HfSnO₄ [C2/m, No. 12] | DFT-PBE | volume of the unit cell: 340.9 Å³ | number of atoms in the cell: 24 | volume per atom: 14.20 Å³
LuGaO₃ [P3m1, No. 156] | DFT-PBEsol (remark: doubtful) | volume of the conventional unit cell (5 atoms): 59.67 Å³
SrCaWO₅ [P1, No. 1] | DFT (r2SCAN) | volume of the conventional unit cell (8 atoms): 129.7 Å³
TaNbSi [Fmmm, No. 69] | HISS | cell volume V: 382.7 Å³ | number of formula units Z: 8
zircon-type YVO₄ | rev-vdW-DF2 | conventional cell volume (Z = 4): 320.9 Å³
MgAu7Ga2Bi2 [C2/m] | DFT (r2SCAN) | volume of the unit cell (24 atoms): 503.3 Å³
wurtzite ZnSe [P63mc] | Stillinger-Weber (force field) | cell volume (Z = 2): 91.09 Å³
YIn₂GaN₄ [I4/mmm, No. 139] | DFT-PBEsol | volume of the unit cell: 197.2 Å³ | number of formula units Z: 2 | volume per atom: 12.32 Å³
fcc Ca [Fm3̄m, No. 225] | PET-OMat-S (machine-learned potential) | cell volume V: 168.2 Å³ | number of atoms in the cell: 4
Zr₄ZnAg₃In₄ [Imm2, No. 44] | PET-MAD-S 1.6 (machine-learned potential) | unit cell volume: 483.2 Å³ | number of formula units Z: 2
Mg₃Al [Imm2, No. 44] | DFT (r2SCAN) | cell volume V: 165.4 Å³ | number of formula units Z: 2
lanarkite-type Pb₂MoO₅ | DFT (r2SCAN) | unit-cell volume (Z = 4): 559.6 Å³
B2 CoFe [Pm-3m] | DFT (LDA) | unit-cell volume (2 atoms): 21.27 Å³
Cd2Sn2As2BiSb [C2] | hybrid DFT (HSE06) | conventional cell volume: 514.8 Å³ | number of formula units Z: 2
V3Cr3Ge2 [R32] | PET-OMat-S (machine-learned potential) | cell volume (hexagonal axes): 304.5 Å³ | number of atoms in the cell: 24
Au₁₄InSn [P4/mmm, No. 123] | DFT (r2SCAN) | volume of the conventional unit cell: 289.4 Å³ | number of atoms in the cell: 16 | volume per atom: 18.09 Å³